Calculated properties

the FePt2 (001) surface (space group I4/mmm) (11.3 Å thin film) was studied in MS1, where its electron work function equals 5.2 eV.
the Ag2In2Sn (101) surface (space group P4/mbm) (6.1 Å thin film) was studied in r2SCAN+SOC, where its electron work function equals 4.1 eV.
Within r²SCAN, the (011) surface of YTcRu (space group Imma) is found to have an electron work function of 2.6 eV.
Within r²SCAN, the (100) surface of UAl (space group Pmma) is found to have an electron work function of 3.8 eV.
the GeSi64 (110) surface (space group P-43m) (terminated by a half layer of Si, with 16 Si and 16 Si beneath) was studied in r²SCAN, where its electron work function equals 5.1 eV.
the Rh2TiAl (001) surface (space group I4/mmm) (TiAl-terminated, with 2 Rh beneath) was studied in r²SCAN, where its electron work function equals 4.0 eV.
Within r²SCAN, the (0001) surface of Zr5Al4 (space group P63/mcm) (ending in half a plane of Zr2Al over Zr3Al3) is found to have an electron work function of 3.5 eV.
Within r²SCAN, the (110) surface of ScNb (space group Pm-3m) is found to have an electron work function of 3.7 eV.
A (001) film of Ta2W (about 10 Å thick, with V for the outermost Ta) was studied in r²SCAN (remark: doubtful), where its electron work function equals 3.5 eV.
the Ba5Ga5Sn (0001) surface (space group P-6m2) (BaSn-terminated, with Ba beneath) was studied in r²SCAN, where its electron work function equals 2.8 eV.
Within r²SCAN, the (101) surface of Sr2IrO4 (space group I4/mmm) (ending in half a plane of O over Sr) is found to have an electron work function of 2.9 eV.
Within r²SCAN, the (001) surface of La2AuSn2 (space group C2/m) (ending in La over Sn) is found to have an electron work function of 3.1 eV.